According to r²SCAN+rVV10, CsNpS2 (P63/mmc, #194) has an energy above hull of 0.0 meV/atom, a cohesive energy of 4.89 eV/atom, a density of 5.93 g/cm³ and a formation energy with spin-orbit coupling of -1.883 eV/atom.
At the r²SCAN+U level, gillardite (Cu3Ni(OH)6Cl2) shows an energy above hull of 0.0 meV/atom and a density of 3.75 g/cm³.
According to r²SCAN+rVV10, C10H11Br3N4NiO (P-1, #2) has an energy above hull of 236 meV/atom, a cohesive energy of 4.66 eV/atom and a density of 2.33 g/cm³.
At the r²SCAN+U+rVV10 level, CaVBr4 (C2/m, #12) shows an energy above hull of 23 meV/atom and a density of 3.94 g/cm³.
According to r²SCAN+rVV10, TlNpSe2F (P21/m, #11) has an energy above hull of 123 meV/atom, a cohesive energy of 4.53 eV/atom, a density of 7.37 g/cm³ and a formation energy with spin-orbit coupling of -1.779 eV/atom.
According to r2SCAN meta-GGA, Ca3MgS4 (P4/mmm) has an energy above hull of 42 meV/atom, a cohesive energy of 4.69 eV/atom and a density of 2.59 g/cm³.
According to r2SCAN meta-GGA, PtS (P42/m, #84) has an energy above hull of 36 meV/atom, a cohesive energy of 4.83 eV/atom, a density of 10.96 g/cm³ and a formation energy with spin-orbit coupling of -0.479 eV/atom. Measurements on PtS (P42/mmc) find a cohesive energy of 4.83 eV per atom, a density of 10.1 g/cm³ and a formation enthalpy of -19.86 kcal/mol (298 K).
At the r2SCAN meta-GGA level, La4O3N2 (C2/m, #12) shows an energy above hull of 97 meV/atom, a cohesive energy of 6.39 eV/atom and a density of 6.02 g/cm³.
According to r2SCAN meta-GGA, AcScUO6 (P-31c, #163) has an energy above hull of 0.0 meV/atom, a cohesive energy of 6.97 eV/atom, a density of 7.06 g/cm³ and a formation energy with spin-orbit coupling of -3.659 eV/atom.
At the r²SCAN+rVV10 level, (NH4)2MgF4 (P21/c, #14) shows an energy above hull of 0.0 meV/atom, a cohesive energy of 3.79 eV/atom and a density of 2.06 g/cm³.
At the r²SCAN+rVV10 level, Hg2As3Br (C2/c, #15) shows an energy above hull of 0.0 meV/atom, a cohesive energy of 2.23 eV/atom, a density of 7.68 g/cm³ and a formation energy with spin-orbit coupling of -0.214 eV/atom.
According to r2SCAN meta-GGA, BaCaGa (C2/m, #12) has an energy above hull of 43 meV/atom, a cohesive energy of 2.65 eV/atom and a density of 3.79 g/cm³.
At the r²SCAN+rVV10 level, NaTl3Pu2Se6 (C2/m, #12) shows an energy above hull of 7 meV/atom, a cohesive energy of 3.83 eV/atom, a density of 7.68 g/cm³ and a formation energy with spin-orbit coupling of -1.154 eV/atom.
According to r2SCAN meta-GGA, Sr3B6O11F2 (P21, #4) has an energy above hull of 0.0 meV/atom, a cohesive energy of 6.49 eV/atom and a density of 3.71 g/cm³.
According to r2SCAN meta-GGA, CdTa(BF4)F6 (P21/c) has an energy above hull of 0.0 meV/atom, a cohesive energy of 5.01 eV/atom, a density of 4.80 g/cm³ and a formation energy with spin-orbit coupling of -3.158 eV/atom.
According to r2SCAN meta-GGA, La(SH)S (P21/m) has an energy above hull of 6 meV/atom, a cohesive energy of 4.69 eV/atom and a density of 3.78 g/cm³.
According to r²SCAN+rVV10, C4H9Br3FMnN (P21, #4) has an energy above hull of 99 meV/atom, a cohesive energy of 3.97 eV/atom and a density of 2.82 g/cm³.
At the r²SCAN+U level, Na4Co3PaO8 (C2/m) shows an energy above hull of 54 meV/atom, a density of 5.60 g/cm³ and a formation energy with spin-orbit coupling of -2.048 eV/atom.
According to r²SCAN+rVV10, Ac2NI3 (C2/m, #12) has an energy above hull of 62 meV/atom, a cohesive energy of 4.58 eV/atom, a density of 6.49 g/cm³ and a formation energy with spin-orbit coupling of -1.762 eV/atom.
According to r2SCAN meta-GGA, K3TlAc2O6 (C2/m) has an energy above hull of 48 meV/atom, a cohesive energy of 4.59 eV/atom, a density of 6.46 g/cm³ and a formation energy with spin-orbit coupling of -2.188 eV/atom.
According to r²SCAN+rVV10, YBiOS2 (P4/nmm, #129) has an energy above hull of 56 meV/atom, a cohesive energy of 5.13 eV/atom, a density of 5.91 g/cm³ and a formation energy with spin-orbit coupling of -1.898 eV/atom.
According to r²SCAN+rVV10, KCuSe (Cmcm) has an energy above hull of 29 meV/atom, a cohesive energy of 3.37 eV/atom and a density of 3.48 g/cm³.
According to r2SCAN meta-GGA, Ba2CePuO6 (P21/c) has an energy above hull of 0.0 meV/atom, a cohesive energy of 6.22 eV/atom, a density of 7.38 g/cm³ and a formation energy with spin-orbit coupling of -3.408 eV/atom.
At the r2SCAN meta-GGA level, BaPbCu2F8 (I422, #97) shows an energy above hull of 14 meV/atom, a cohesive energy of 4.25 eV/atom, a density of 5.57 g/cm³ and a formation energy with spin-orbit coupling of -2.578 eV/atom.